r2SCAN+rVV10 shifted to the HSE06 gap run on LiSbOS (space group Pca21) finished: long-wavelength index of refraction = 2.59, clamped-ion dielectric permittivity ε(∞) = 6.71, RI at 589 nm = 2.95, optical birefringence (λ → ∞) = 0.923, Δn at 589 nm = 1.404, direct absorption onset at α = 1 μm⁻¹ = 2.54 eV
r2SCAN+rVV10 run on C₈H₆Cl₂Cu₂N₄ (space group P2₁/c, monoclinic) finished: distance to the convex hull = 297 meV per atom, cohesive energy = 4.83 eV/atom, crystallographic density Dx = 2.38 g/cc
r2SCAN run on Sc₄Co₃In (space group P4/mmm, tetragonal) finished: bulk elastic modulus = 91 GPa
r2SCAN run on Zr₆FeZn₅ (space group Immm, orthorhombic) finished: mean atoms-in-molecules (AIM) basin volume for Zr = 16.4 Å^3, mean atoms-in-molecules (AIM) basin volume for Fe = 20.1 Å^3, mean atoms-in-molecules (AIM) basin volume for Zn = 19.7 Å^3
r2SCAN run on BaSiTeO6 (space group P312), at 600 K finished: median group velocity of heat-carrying phonons along the direction of lowest thermal conductivity = 2.0 km/s, median lifetime of phonons carrying heat along the worst-conducting direction = 6.7 ps
r2SCAN+U run on CsFeIrO₆ (space group P312, trigonal) finished: volume = 17 Å³/atom
r2SCAN+rVV10 run on ordered Mg₀.₂Hg₀.₈S (space group P3m1, trigonal) finished: E(VB) − E(VB−1) = 0.00 eV
AMSET without the carriers' screening of phonons (r2SCAN's bands fitted to HSE06's, with spin-orbit coupling) run on kesterite Ag2ZnGeS4 (space group I-4) finished: electron mobility at room temperature (AMSET) = 261 cm² V⁻¹ s⁻¹, AMSET-calculated power factor (PF) at room temperature, maximised over electron concentration = 3.1 μW/(cm K²), n-type Seebeck coefficient S (10¹⁹ cm⁻³, 300 K, AMSET) = -122 μV/K, peak dimensionless figure of merit for electron carriers at room temperature with an assumed phonon thermal conductivity κph = 0.09, electron mobility μe at room temperature along the second-highest-mobility axis (AMSET) = 249 cm² V⁻¹ s⁻¹, Fröhlich scattering rate for electrons in the pristine material at room temperature = 25.8 per ps
r2SCAN run on Mg₄Ag₂Zn₂Ga (space group P-1, triclinic) finished: mean net atomic charge of Mg from Bader analysis = 1.49 e, mean net atomic charge of Ag from Bader analysis = -1.20 e, mean net atomic charge of Zn from Bader analysis = -1.25 e, mean net atomic charge of Ga from Bader analysis = -1.08 e
r2SCAN+rVV10 run on C₅H₅CuN₄ (space group Pca2₁, orthorhombic) finished: electron effective mass mn* (density of states) = 11 m₀, effective conduction band density of states (300 K) = 9.1e+20 cm⁻³, gap to the next-higher conduction band = 0.00 eV, hole effective mass mh* = 4.3 m₀, valence-band density-of-states effective mass = 9.4 m₀, valence-band effective DOS at room temperature = 7.3e+20 cm⁻³
r2SCAN run on Ba₃Zn₂Sn₇ (space group Cmmm, orthorhombic) finished: L* = 81, a* value = 0.00, b* (CIELAB color) = 5, C*ab = 5
r2SCAN run on ZrOS (space group P2₁3, cubic), S 2p XPS peak, reference: 2H-TaS2, in space group 194 finished: EB measured from E_VBM = 159.87 eV, XPS chemical shift = -0.94 eV, initial-state term of the binding energy shift ΔEB = -1.57 eV, screening contribution to the core-level shift = 0.63 eV
r2SCAN + SOC run on KCdGeAs₂ (space group P-1, triclinic) finished: r2SCAN+SOC band gap = 1.04 eV
HSE06 run on Rb₃SbF₆ (space group R3, rhombohedral), (0001)-plane biaxial strain: +2% finished: lattice parameter a = 7.005 Å, unit-cell parameter c = 15.48 Å, crystallographic density Dx = 3.728 g/cc, mean nearest-neighbour (NN) spacing = 2.362 Å, distance from fluorine to the closest atom in its first coordination shell = 2.053 Å, longest F–neighbour distance in the first coordination sphere = 2.338 Å
r2SCAN run on CaZn₉In₂ (space group R-3m, rhombohedral) finished: abs(CQ) for In = 63.5 MHz, highest nuclear quadrupole resonance frequency of indium = 10.6 MHz
r2SCAN run on CrNiSb2 (space group P-3m1) finished: maximum spin moment within an atomic sphere = 3.46 μ_B